Simulation summary

orthorhombic TiIr intermetallic (space group Cmmm), (001) biaxial strain, ε = -0.75% | MACE-MPA-0 (machine-learned potential) | minimum optical phonon frequency ω_min at the Γ point (imaginary modes negative): 83.44 cm-1
SrMg2Rh2 (space group P4/mbm) | HSE | density of states within about 0.4 eV of the Fermi energy: 0.265 states/eV per atom
orthorhombic Co₅Zn₃ intermetallic (space group Cmmm) | r²SCAN | imaginary part of the interband dielectric function at 0.5 eV: 81 | imaginary part of the interband dielectric function at 0.75 eV: 60 | imaginary part of the interband dielectric function at 1 eV: 41 | imaginary part of the interband dielectric function at 1.25 eV: 30 | imaginary part of the interband dielectric function at 1.5 eV: 24 | imaginary part of the interband dielectric function at 2 eV: 18
trigonal BaSbAsO₆ (space group P312), at a temperature of 300 K | r²SCAN | median mean free path of heat carriers: 29 nm | median phonon group velocity (heat-carrying modes): 2.8 km s⁻¹ | median lifetime of the phonons responsible for heat conduction: 11 ps